Cd3ZnS4 [C2/m]
functional: r²SCAN
cell volume (16 atoms): 309.1 Å³